- Sr2CdSbP [Cmc21, No. 36]: hybrid DFT (HSE06) computed direct band gap 1.03 eV, computed band gap with SOC 0.96 eV, computed direct band gap with SOC 0.96 eV
- K2BaCu(NO2)6 [Fmmm, No. 69]: hybrid DFT (HSE06) computed direct band gap 2.74 eV
- WO3 [P-421m]: hybrid DFT (HSE06) computed direct band gap 2.50 eV, computed band gap with SOC 2.43 eV, computed direct band gap with SOC 2.43 eV [observed: WO3 (P21/c): smallest direct gap = 3.5 eV (direct optical gap, photoelectrochemical); WO3 (phase not stated): band gap = 2.7 eV (indirect, approximate)]
- Lu2TiO5 [Cmcm, No. 63]: hybrid DFT (HSE06) computed direct band gap 4.87 eV
- RaV2O5 [Pmmn, No. 59]: hybrid DFT (HSE06) computed direct band gap 3.49 eV, computed band gap with SOC 3.36 eV
- NdBiO2Cl2 [P4mm, No. 99]: r²SCANh (remark: 4f levels left out) computed direct band gap 3.94 eV, computed band gap with SOC 3.40 eV
- C14H12O2 [P-1, No. 2]: hybrid DFT (HSE06) computed direct band gap 3.59 eV, computed band gap with SOC 3.57 eV
- NaBaSeF [P4/nmm, No. 129]: r²SCAN+rVV10 computed direct band gap 3.46 eV
- MnBO3 [C2/c, No. 15]: hybrid DFT (HSE06) computed direct band gap 2.69 eV
- Rb2Cu2PdBr6 [C2/m]: r²SCAN+rVV10 computed direct band gap 0.79 eV
- NbNS [R-3m]: hybrid DFT (HSE06) computed direct band gap 1.03 eV, computed band gap with SOC 0.97 eV, calculated density 4.50 g/cc, energy above the lowest-energy combination of other phases 15 meV per atom
- C16H9ClF3N3O2 [Pc, No. 7]: hybrid DFT (HSE06) computed direct band gap 3.99 eV, computed band gap with SOC 3.99 eV
- Tl2PmSmSe4 [P2/m, No. 10]: hybrid DFT (HSE06) (remark: 4f levels left out) computed direct band gap 1.75 eV, computed band gap with SOC 1.60 eV, computed direct band gap with SOC 1.71 eV
- Ag2HgF6 [P-1, No. 2]: r²SCAN+rVV10 computed direct band gap 0.94 eV, computed band gap with SOC 0.82 eV
- BaGe2O5 [Cmce]: GW (G₀W₀@r²SCAN) computed direct band gap 4.64 eV, QP weight at the VBM 0.78, quasiparticle residue at the bottom of the conduction band 0.84, computed band gap with SOC 4.64 eV, computed direct band gap with SOC 4.64 eV
- okayamalite (Ca2SiB2O7): hybrid DFT (HSE06) computed direct band gap 7.86 eV
- CoTe2O5 [Pnma, No. 62]: hybrid DFT (HSE06) computed direct band gap 3.73 eV, computed band gap with SOC 3.64 eV
- Ba2GeS3F2 [Pnma, No. 62]: hybrid DFT (HSE06) computed direct band gap 4.02 eV, computed band gap with SOC 3.77 eV
- Zn2Si2SbAs3 [C2, No. 5]: hybrid DFT (HSE06) computed direct band gap 1.39 eV
- LiSrVF6 [P312, No. 149]: hybrid DFT (HSE06) computed direct band gap 3.72 eV
- Cs2GaNpBr6 [C2/m, No. 12]: hybrid DFT (HSE06) computed direct band gap 3.38 eV
- CuAl3As2Se2 [P-4m2, No. 115]: hybrid DFT (HSE06) computed direct band gap 2.03 eV, computed band gap with SOC 2.01 eV
- BaPt2S3 [P41212, No. 92]: hybrid DFT (HSE06) computed direct band gap 2.28 eV
- K2ThSeS2 [C2/m, No. 12]: hybrid DFT (HSE06) computed direct band gap 3.74 eV, computed band gap with SOC 3.58 eV, computed direct band gap with SOC 3.69 eV